First-principles data

[PBEsol] Sr2MoH2 (space group Fmmm): conventional cell volume = 423.5 Å³, number of formula units Z = 4
[PBEsol] NiAg5In4 (space group C2/m, monoclinic): conventional cell volume (Z = 2) = 399.2 Å³
[MACE-MPA-0 (machine-learned potential)] tantalum arsenide (space group P63/mmc, hexagonal): conventional cell volume (Z = 2) = 69.00 Å³
[PBE+D3(BJ)] aluminium chloride (space group C2/m, monoclinic): conventional cell volume (Z = 4) = 359.6 Å³, volume per atom = 22.47 Å³
[PBE] CuCdS2 (space group P-4m2, tetragonal): conventional cell volume = 86.45 Å³, number of atoms in the cell = 4, volume per atom = 21.61 Å³
[r2SCAN] Nb3ZrTi2N6 (space group P4/mmm, tetragonal): conventional cell volume (Z = 1) = 127.2 Å³
[PBEsol] Ti3CN (space group R3m, rhombohedral): conventional cell volume (hexagonal axes) = 169.9 Å³, number of formula units Z = 3, volume per atom = 11.33 Å³
[EAM (force field)] CoPtNi2 (space group I-4m2): conventional cell volume (8 atoms) = 92.84 Å³
[MACE-MPA-0 (machine-learned potential)] Ge4S7Se (space group R3m): conventional cell volume (hexagonal axes) = 730.6 Å³, number of atoms in the cell = 36
[r2SCAN+rVV10] Cs2TcI6 (space group P-3m1, trigonal): conventional cell volume = 370.2 Å³, number of atoms in the cell = 9
[PET-OMat-S (machine-learned potential)] RhPtCu4 (space group P4/mmm, tetragonal): conventional cell volume (Z = 1) = 77.50 Å³
[r2SCAN] Na3CuO2 (space group Ibam, orthorhombic): conventional cell volume = 322.6 Å³, number of atoms in the cell = 24, volume per atom = 13.44 Å³
[HSE06] InGa3P3Bi (space group R3m): conventional cell volume (hexagonal axes, Z = 3) = 584.8 Å³
[MACE-MPA-0 (machine-learned potential)] bcc iridium: conventional cell volume = 30.84 Å³, number of atoms in the cell = 2
[rSCAN] RbIrSe2 (space group P-3m1, trigonal): conventional cell volume = 97.49 Å³, number of atoms in the cell = 4
[r2SCAN] GdY6HfSi8O28 (space group P1, triclinic): conventional cell volume (44 atoms) = 562.8 Å³
[PBEsol] SrLaPt2P2 (space group P-3m1): conventional cell volume (6 atoms) = 126.6 Å³
[HSEsol] In3Se (space group R-3m, rhombohedral): conventional cell volume (hexagonal axes, 12 atoms) = 307.1 Å³, volume per atom = 25.59 Å³
[r2SCAN+D3(BJ)] ZrTeSe4 (space group C2/m): conventional cell volume = 321.3 Å³, number of formula units Z = 2
[PET-OMAD-S (machine-learned potential)] GaAlP2 (space group I-42d): conventional cell volume = 324.7 Å³, number of formula units Z = 4
[r2SCAN+U] iron(II) titanate (space group Cmcm, orthorhombic): conventional cell volume (Z = 4) = 295.8 Å³, volume per atom = 14.79 Å³
[rev-vdW-DF2] NdTe2Se (space group Cmcm, orthorhombic): conventional cell volume = 464.6 Å³, number of atoms in the cell = 16
[r2SCAN] La2MnIrN4 (space group P21/m, monoclinic): conventional cell volume (16 atoms) = 240.0 Å³
[r2SCAN] Al3Ga3NP3As2 (space group Pm): conventional cell volume (Z = 1) = 231.1 Å³
[HSEsol] La3CuGeSe7 (space group P63): conventional cell volume (Z = 2) = 598.8 Å³
[HSE06] Ba2PdPH (space group P21/m, monoclinic): conventional cell volume (10 atoms) = 255.7 Å³
[r2SCAN+rVV10] nickel tetrachloroaluminate (space group C2/m, monoclinic): conventional cell volume = 541.6 Å³, number of atoms in the cell = 22, volume per atom = 24.62 Å³
[r2SCAN] NaBa2BiSe (space group P63/mmc, hexagonal): conventional cell volume (10 atoms) = 366.2 Å³
[HSE06] zinc tungstate (space group F-43m, cubic): conventional cell volume = 620.6 Å³, number of atoms in the cell = 24
[r2SCAN] copper germanide (space group Fm-3m, cubic): conventional cell volume = 199.2 Å³, number of atoms in the cell = 16
[r2SCAN] MgBe7S5Se3 (space group P3m1, trigonal): conventional cell volume = 263.1 Å³, number of atoms in the cell = 16
[PBEsol] MoRh9 (space group P-6m2, hexagonal): conventional cell volume = 137.1 Å³, number of atoms in the cell = 10